Crystal & Space group & Case & Theory & Remark & Result \\
\hline
Sc$_3$RuRh$_2$ & P4/mmm & - & r2SCAN meta-GGA & - & N_3d(E$_F$) of Sc in states/(eV·Sc atom) 0.31; N_4d(E$_F$) of Ru in states/(eV·Ru atom) 0.24; N_4d(E$_F$) of Rh in states/(eV·Rh atom) 0.22 \\
K5CuO2(O2) & Cc & temperature: 300 & Boltzmann equation in the hybrid HSE06 & - & κ$_l$,avg (HSE06, T = 300 K) 0.96 W/(m·K); lattice thermal conductivity along the least conductive direction at room temperature (BTE, HSE06) 0.78 W/(m·K); ratio of largest to smallest principal lattice thermal conductivity at room temperature from the phonon Boltzmann equation at the HSE06 level 1.58; HSE06 mean relative line width of the phonon modes at room temperature from the Peierls-Boltzmann equation 6.42 %; κ$_C$/(κ$_P$ + κ$_C$) at room temperature (phonon BTE, HSE06) 45.29 % \\
TiPdPt6 & C2/m & - & EAM (force field) & - & B$_0$ 256 GPa \\
Mg$_2$HfAl$_5$ & I4/mmm & - & r2SCAN meta-GGA & metallic, and in good metals electrons carry most of the heat & K/G 1.77; v$_l$ 5.88 km s⁻¹; v$_t$ 3.34 km s⁻¹; mean sound speed 3.71 km s⁻¹; T$_{Debye}$ 424 K; κ$_L$,min 1.0 W/(m·K) \\
Sn$_6$Si$_3$Ge & Cm & - & PET-OMAD-S (machine-learned potential) & - & E$_{form}$ 0.09 eV atom⁻¹ \\
Sc$_2$HfAl$_9$ & P4/mmm & - & r2SCAN meta-GGA & - & λ$_e$-ph 0.26; share of the total EPC constant due to the three lowest-frequency phonon branches 18 %; superconducting transition temperature 0.00 K; anisotropic superconducting transition temperature 0.00 K; renormalized Sommerfeld coefficient γ$_0$(1 + λ$_{ep}$) 11 mJ/(K² mol of formula units); total density of states at E$_F$ (spin up + spin down) 0.31 per eV per atom \\
Ac2C2I & C2/c & - & r2SCAN+rVV10 & - & interband ε$_2$ at 0.5 eV 5.0; interband ε$_2$ at 0.75 eV 3.1; interband ε$_2$ at 1 eV 4.8; interband ε$_2$ at 1.25 eV 12; interband ε$_2$ at 1.5 eV 11; interband ε$_2$ at 2 eV 8.9 \\
Ba$_3$Zn$_9$Ga$_2$ & Immm & - & r2SCAN meta-GGA & - & E$_{form}$ -0.20 eV atom⁻¹ \\